First-principles data

Ba3CaPt6Cu2 (space group R3m)
functional: r2SCAN meta-GGA
unit cell volume (hexagonal axes): 726.9 Å³
number of formula units Z: 3
volume per atom: 20.19 Å³

LaRu2Sb2 (space group I4/mmm)
functional: DFT (PBEsol)
cell volume V: 214.4 Å³
number of atoms in the cell: 10
volume per atom: 21.44 Å³

Al6SbAsTe4 (space group C2/m)
functional: PET-MAD-S 1.6 (machine-learned potential)
conventional cell volume (Z = 2): 555.8 Å³
volume per atom: 23.16 Å³

VPd15Bi4 (space group P4/mmm)
functional: r2SCAN meta-GGA
unit cell volume (Z = 1): 334.6 Å³
volume per atom: 16.73 Å³

ZnGa2GeN4 (space group Pmn21)
functional: r2SCAN meta-GGA
volume of the conventional unit cell (16 atoms): 181.8 Å³
volume per atom: 11.36 Å³

KAuSi2 (space group P4/mmm)
functional: optPBE-vdW
cell volume V: 166.0 Å³
number of formula units Z: 1

BiMnO3 (space group R3c)
functional: r2SCAN meta-GGA
cell volume (hexagonal axes): 368.4 Å³
number of atoms in the cell: 30

tetragonal Heusler Rh2FeSn
functional: r²SCAN+D3
unit-cell volume (8 atoms): 117.8 Å³
volume per atom: 14.73 Å³

Fe2TiAl (space group Fm-3m)
functional: r2SCAN meta-GGA
unit cell volume: 197.9 Å³
number of atoms in the cell: 16

SiTeS (space group I212121)
functional: DFT-LDA
volume of the conventional unit cell: 314.4 Å³
number of atoms in the cell: 12

Hf2IrPd (space group I4/mmm)
functional: vdW-DF-cx
unit-cell volume (8 atoms): 139.0 Å³

Ta3NbV4O20 (space group Pm)
functional: PBE+U
conventional cell volume: 479.6 Å³
number of formula units Z: 1

LaAl2Ge2 (space group P-3m1)
functional: r2SCAN meta-GGA
unit cell volume: 112.4 Å³
number of formula units Z: 1

BaSrPtO3 (space group C2/m)
functional: HSE06 hybrid DFT
cell volume V (Z = 4): 391.9 Å³

AuInI4 (space group I-4)
functional: r²SCAN+rVV10
volume of the conventional unit cell: 466.9 Å³
number of formula units Z: 2

ordered Hf1.5Zr0.5P2O (space group Amm2)
functional: r2SCAN meta-GGA
conventional cell volume (20 atoms): 515.6 Å³

Ba5Bi2OTe (space group P4/mmm)
functional: SCAN
unit-cell volume: 353.1 Å³
number of formula units Z: 1
volume per atom: 39.24 Å³

ZrPd2Ga (space group P63/mmc)
functional: DFT (PBEsol)
volume of the unit cell: 133.7 Å³
number of atoms in the cell: 8

BaMgF4 (space group Cmc21)
functional: RPBE
cell volume V (24 atoms): 387.6 Å³

RbCd4As3 (space group R-3m)
functional: PET-OMat-S (machine-learned potential)
unit cell volume (hexagonal axes): 682.8 Å³
number of atoms in the cell: 24
volume per atom: 28.45 Å³

Mn3Pt4Ni4 (space group Immm)
functional: DFT (PBEsol)
cell volume (22 atoms): 278.8 Å³
volume per atom: 12.67 Å³

Fe10AlB3 (space group Fm-3m)
functional: r2SCAN meta-GGA
unit cell volume (Z = 8): 1204 Å³

V3Te (space group Pm-3n)
functional: MS-PBEl
unit cell volume (8 atoms): 116.9 Å³

Mg2HfZrN4 (space group P2/m)
functional: DFT-LDA
unit cell volume: 87.43 Å³
number of formula units Z: 1
volume per atom: 10.93 Å³

LiCu3 (space group R-3m)
functional: SevenNet-l3i5 (machine-learned potential)
unit cell volume (hexagonal axes): 142.5 Å³
number of atoms in the cell: 12

BaIrSnO6 (space group P312)
functional: rev-vdW-DF2
remark: not the ground state
unit cell volume (Z = 1): 143.1 Å³

Li6CSe (space group R-3m)
functional: SevenNet-l3i5 (machine-learned potential)
unit cell volume (hexagonal axes): 282.6 Å³
number of formula units Z: 3

Cu3Au-type Pt3Zn
functional: r2SCAN meta-GGA
unit cell volume (Z = 1): 59.12 Å³

InGa3NSb3 (space group Cm)
functional: HSE06 hybrid DFT
unit cell volume (Z = 2): 368.0 Å³

Sr2ZrSnO6 (space group P4/m)
functional: DFT (PBEsol)
conventional cell volume (10 atoms): 135.5 Å³

Cu5Sc5O13 (space group P1)
functional: r2SCAN meta-GGA
conventional cell volume (Z = 1): 265.7 Å³

Cu3Zn (space group I4/mmm)
functional: r2SCAN meta-GGA
cell volume V (Z = 2): 95.12 Å³
volume per atom: 11.89 Å³